Task: estimate the PBEsol+DMFT result for tetragonal VAgCd2 (P4/mmm) (on the lattice of VCuCd2).
Answer: largest persistent d-electron local moment in the paramagnet 3.657 Bohr magnetons and maximum short-time (τ = 0) d-shell moment 3.829 Bohr magnetons

Q: What does r2SCAN meta-GGA give for tetragonal CuGa5S8 (P-42m)?
A: The compression modulus is 53 GPa.

Q: What does r2SCAN meta-GGA give for hexagonal YNb3S6 (P63/mcm)?
A: The mean Y Bader volume is 15.0 Å^3, the mean Nb Bader volume is 13.4 Å^3 and the mean S Bader volume is 24.5 Å^3.

Q: What does r²SCAN with HSE06 band edges give for double perovskite Ba2MgMoO6 (remark: only lower bounds)?
A: The p-type pinning level above the valence band edge is 1.54 eV and the E_C − E_F at the n-type dopability limit is -0.77 eV.